Calculated properties

hexagonal Nb15Si4N21 (P-6m2), gap: HSE06, wavelength: 248, period: 100, width: 30, height: 150 by r²SCAN, with independent particles => n_film(248 nm) 2.68, imaginary part of the film's refractive index at 248 nm 1.75
tetragonal Pt2ZrSe4 (I41/a), gap: G0W0, wavelength: 248, period: 100, width: 30, height: 150 by r²SCAN+rVV10 with the gap of G₀W₀@r²SCAN, with independent particles => n_film(248 nm) 2.78, imaginary part of the film's refractive index at 248 nm 2.52